DFT results

formula & symmetry & case & theory & result \\
\hline
ZnRh$_2$Mo & P4/mmm & - & r²SCAN & electron-phonon coupling parameter λ$_{ep}$ 0.50; share of the total EPC constant due to the three lowest-frequency phonon branches 53 %; superconducting transition temperature 1.3 K; T$_c$ (anisotropic) 2.6 K; T$_c$^McMillan 1.4 K; T$_c$^AD 1.4 K \\
InYSe$_3$ & R3m & (11$\bar{2}$0) surface plane & r2SCAN+rVV10 & surface energy 0.8 J/m2 \\
Zn$_2$Pd$_3$Sr$_2$ & C2/m & - & r²SCAN & unscreened free-carrier plasma energy ħω_p 4.67 eV; unscreened plasma energy (minimum over polarisation directions) 3.53 eV; lowest plasmon energy 6.64 eV; −Re(ε)/Im(ε) at a wavelength of 633 nm 0.44; solar absorptance at zero transmittance 39 %; daylight transmittance of a 10 nm film 44 % \\
NiS$_2$ & P$\bar{3}$m1 & in the NiSe$_2$ lattice & LDA & lowest zone-center optical phonon frequency (negative if imaginary) 197.6 cm-1 \\
AlCo$_2$ & Cmmm & - & r²SCAN & average Bader charge of Co -0.97 e; average Bader charge of Al 1.94 e \\
FeLaBaO$_4$ & Pnma & - & r2SCAN+U & La quadrupolar coupling magnitude 43.4 MHz; position of the highest-frequency peak in the lanthanum NQR spectrum 9.29 MHz; V$_{zz}$(Fe) 5.98 ×10²¹ V/m²; Fe quadrupolar asymmetry parameter η$_Q$ 0.31 \\
Al$_4$GaAu$_3$Ca$_2$ & P$\bar{4}$m2 & - & r²SCAN & interband ε$_2$ at 0.5 eV 79; interband ε$_2$ at 0.75 eV 34; interband ε$_2$ at 1 eV 31; interband ε$_2$ at 1.25 eV 20; interband ε$_2$ at 1.5 eV 15; interband ε$_2$ at 2 eV 17 \\
Ga$_3$Mg$_4$La & P4/mmm & - & r²SCAN & ħω_max 36 meV \\